crystal  space group  case  method  remark  result
BiCuPtS3  P212121  Cu vacancy  r2SCAN with HSE06 band edges  -  transition level above valence band (0/-1) 0.01 eV; transition level below conduction band (0/-1) 1.26 eV
Lu3Ga5O12  Ia-3d  N on O's site  HSE06  -  transition level above valence band (+3/+2) 0.93 eV; transition level below conduction band (+3/+2) 4.28 eV; transition level above valence band (+2/+1) 1.66 eV; transition level below conduction band (+2/+1) 3.55 eV; transition level above valence band (+1/0) 1.90 eV; transition level below conduction band (+1/0) 3.31 eV
Sr5P8  C2/m  selenium dopant on a phosphorus site (SeP), site 4i at 0.29 0 0.74  HSE06  further charges may be stable  transition level above valence band (+1/-1) 1.23 eV; transition level below conduction band (+1/-1) 0.64 eV
a-O60Ga40  -  tin dopant on a gallium site (SnGa), mean over sites  HSE06  this method failed its lab check; a learned potential made the glass  transition level above valence band (0/-1) 3.05 eV; transition level below conduction band (0/-1) 0.68 eV; transition level above valence band (+1/-1) 3.51 eV; transition level below conduction band (+1/-1) 0.24 eV
Bi2S6O21  P-1  hydrogen in an interstitial position (H_i)  HSE06  -  transition level above valence band (+1/-1) 3.35 eV; transition level below conduction band (+1/-1) 2.65 eV
monoclinic HfO2  P21/c  In on Hf's site next to Ti on Hf's site  r²SCAN  -  transition level above valence band (-1/-2) 3.63 eV; transition level above valence band (-2/-3) 4.63 eV
LiNbO2  R3m  O vacancy, site 3a at 0 0 0.59  DD-RSH-CAM  -  transition level above valence band (0/-1) 1.85 eV; transition level below conduction band (0/-1) 0.78 eV; transition level above valence band (-1/-2) 2.41 eV; transition level below conduction band (-1/-2) 0.23 eV
MgBe2Te3  Cc  nickel dopant on a magnesium site (NiMg)  HSE06  -  transition level above valence band (0/-1) 1.30 eV; transition level below conduction band (0/-1) 1.46 eV
chalcopyrite BeSiP2  -  aluminum dopant on a beryllium site (AlBe)  HSE06  -  transition level above valence band (+1/0) 1.83 eV; transition level below conduction band (+1/0) 0.05 eV
SrGeTeO6  P312  germanium vacancy (VGe)  HSE06  further charges may be stable  transition level above valence band (+1/0) 1.80 eV; transition level below conduction band (+1/0) 3.33 eV; transition level above valence band (0/-2) 2.96 eV; transition level below conduction band (0/-2) 2.17 eV; transition level above valence band (-2/-4) 4.03 eV; transition level below conduction band (-2/-4) 1.10 eV
cadmium(II) telluride  -  tungsten dopant on a cadmium site (WCd)  DD-RSH-CAM  -  transition level above valence band (+2/+1) 0.79 eV; transition level below conduction band (+2/+1) 1.18 eV
KY3F10  Fm-3m  Zr on Y's site  HSE06  -  transition level above valence band (+1/0) 7.16 eV; transition level below conduction band (+1/0) 2.00 eV; transition level above valence band (-2/-3) 8.97 eV; transition level below conduction band (-2/-3) 0.19 eV
magnesium monoxide  -  hydrogen in an interstitial position next to a titanium dopant on a magnesium site (H_i–Ti_Mg)  HSE06  -  transition level above valence band (+3/+2) 2.71 eV; transition level below conduction band (+3/+2) 3.83 eV; transition level above valence band (+2/+1) 3.70 eV; transition level below conduction band (+2/+1) 2.84 eV; transition level above valence band (+1/0) 4.06 eV; transition level below conduction band (+1/0) 2.49 eV
gallium monosulfide  P-6m2  phosphorus dopant on a sulfur site (PS), site 2i at 2/3 1/3 0.15  DD-RSH-CAM  -  transition level above valence band (0/-1) 0.81 eV; transition level below conduction band (0/-1) 1.96 eV
chalcopyrite magnesium germanium diarsenide  -  carbon dopant on an arsenic site (CAs)  HSE06  -  transition level above valence band (0/-1) 0.03 eV; transition level below conduction band (0/-1) 1.49 eV
BiInS3  Pnma  lead dopant on a bismuth site (PbBi)  HSE06  -  transition level above valence band (+1/0) 0.27 eV; transition level below conduction band (+1/0) 1.90 eV; transition level above valence band (0/-1) 0.38 eV; transition level below conduction band (0/-1) 1.80 eV
CdZn4O5  I-4m2  Li on Cd's site  HSE06  further charges may be stable  transition level above valence band (+1/0) 0.00 eV; transition level below conduction band (+1/0) 1.88 eV; transition level above valence band (0/-1) 0.20 eV; transition level below conduction band (0/-1) 1.69 eV
AgBiF4  P4/mmm  fluorine vacancy (VF)  DD-RSH-CAM  -  transition level above valence band (+1/-1) 5.12 eV; transition level below conduction band (+1/-1) 0.98 eV
a-Se60As40  -  holes trapped by the film itself, mean over sites  r²SCAN  the same calculation in HSE06 missed its lab check; a learned potential made the glass  transition level above valence band (+2/+1) 0.23 eV; transition level above valence band (+1/0) -0.02 eV; transition level above valence band (+2/0) 0.11 eV
quartz-type germanium(IV) oxide  -  hydrogen in an interstitial position next to an oxygen vacancy (H_i–V_O)  r²SCAN  v_O–H_i(+3) may not be converged  transition level above valence band (+3/+1) 1.13 eV
Ba3P2Se8  P21/c  selenium self-interstitial (Se_i)  r2SCAN+rVV10 with HSE06 band edges  -  transition level above valence band (+2/0) 0.37 eV; transition level below conduction band (+2/0) 1.66 eV; transition level above valence band (0/-2) 1.56 eV; transition level below conduction band (0/-2) 0.47 eV
chalcopyrite lithium aluminum ditelluride  -  fluorine dopant on a tellurium site (FTe)  HSE06  further charges may be stable  transition level above valence band (+1/-1) 1.78 eV; transition level below conduction band (+1/-1) 1.31 eV
Sr2GaSiP  P21/m  Li on Sr's site, site 2e at 0.18 0.25 0.4  r2SCAN+rVV10 with HSE06 band edges  -  transition level above valence band (0/-1) 0.01 eV; transition level below conduction band (0/-1) 0.43 eV
indium monophosphide  -  hydrogen in an interstitial position next to a nitrogen dopant on a phosphorus site (H_i–N_P)  r²SCAN  -  transition level above valence band (+1/0) 1.00 eV
cesium tetrathioarsenate  Pnma  sulfur-on-arsenic antisite defect (SAs)  HSE06  -  transition level above valence band (+1/0) 2.42 eV; transition level below conduction band (+1/0) 1.05 eV; transition level above valence band (0/-1) 2.46 eV; transition level below conduction band (0/-1) 1.02 eV
wurtzite beryllium monoxide  P63mc  oxygen vacancy (VO)  r2SCAN with HSE06 band edges  further charges may be stable  transition level above valence band (+2/+1) 4.07 eV; transition level below conduction band (+2/+1) 5.51 eV; transition level above valence band (+1/0) 4.24 eV; transition level below conduction band (+1/0) 5.34 eV; transition level above valence band (0/-2) 8.51 eV; transition level below conduction band (0/-2) 1.07 eV
orthorhombic silicon diarsenide  -  hydrogen in an interstitial position (H_i)  HSE06  -  transition level above valence band (+1/-1) 0.85 eV; transition level below conduction band (+1/-1) 0.65 eV
α-copper(I) gallium oxide  -  chlorine dopant on an oxygen site (ClO)  r2SCAN with HSE06 band edges  -  transition level above valence band (+1/0) 2.38 eV; transition level below conduction band (+1/0) 0.07 eV
MgZnSe2  Pmn21  Li on Mg's site  r2SCAN+rVV10 with HSE06 band edges  further charges may be stable  transition level above valence band (0/-1) 0.53 eV; transition level below conduction band (0/-1) 2.45 eV
zinc-blende CdS  F-43m  S on Cd's site  HSE06  further charges may be stable  transition level above valence band (+2/+1) 0.22 eV; transition level below conduction band (+2/+1) 1.89 eV; transition level above valence band (+1/0) 0.91 eV; transition level below conduction band (+1/0) 1.19 eV
CuInZrSe3  Cmcm  Mg on Cu's site  r2SCAN with HSE06 band edges  -  transition level above valence band (+1/0) 0.79 eV; transition level below conduction band (+1/0) 0.00 eV
BaSb2Se4  P21/c  lanthanum dopant on a barium site (LaBa), site 4e at 0.34 0.7 0.9  HSE06  further charges may be stable  transition level above valence band (+1/0) 1.63 eV; transition level below conduction band (+1/0) 0.01 eV